Calculated properties

Compound & Space group & Method & Result \\
\hline
tetragonal CeCoSiN & #129 & DFT (r2SCAN) & volume of the conventional unit cell (8 atoms) 113.8 Å³ \\
LiBiF4 & I41/a & DFT (r2SCAN) & unit cell volume 311.5 Å³; number of formula units Z 4 \\
monoclinic Ni$_3$Te$_4$Se$_2$ & #12 & DFT (r2SCAN) & cell volume V (18 atoms) 379.8 Å³ \\
triclinic Rb$_3$K$_5$Pd$_4$S$_4$Se$_4$ & #1 & MACE-MPA-0+D3(BJ) (machine-learned potential) & conventional cell volume 515.9 Å³; number of atoms in the cell 20 \\